{"compound": "Ba2MgBiSb", "space_group": "Cmc21, no. 36", "system": "C_Bi", "method": "r²SCAN+rVV10 with HSE06 band edges", "acceptor level (0/-1) above E_v [eV]": 0.65, "acceptor level (0/-1) below E_c [eV]": 0.55}
{"compound": "Nb3Fe5Co3Al", "space_group": "P3m1, no. 156", "method": "DFT-r2SCAN", "niobium 4d density of states at the Fermi energy per eV per niobium atom": 1.42, "iron 3d density of states at the Fermi energy per eV per iron atom": 0.52, "cobalt 3d density of states at the Fermi energy per eV per cobalt atom": 1.15, "aluminum 3p density of states at the Fermi energy per eV per aluminum atom": 0.26}
{"compound": "CaMoO3", "space_group": "P21/c, no. 14", "method": "DFT-r2SCAN", "antiferromagnetic ordering temperature [K]": 322, "mean-field ordering temperature [K]": 399, "Weiss constant θ [K]": -183, "width of the magnon spectrum [meV]": 164, "highest magnon speed [km/s]": 46}
{"compound": "Al5SeP4", "space_group": "R-3m", "method": "DFT-r2SCAN", "E_f [eV per atom]": -0.47}